DFT results

* RbCrF4 [C2/c]: r²SCAN+U unit-cell volume 354.7 Å³, number of atoms in the cell 24, volume per atom 14.78 Å³
* TiW [Pm-3m]: RPBE unit cell volume 32.73 Å³, number of formula units Z 1, volume per atom 16.36 Å³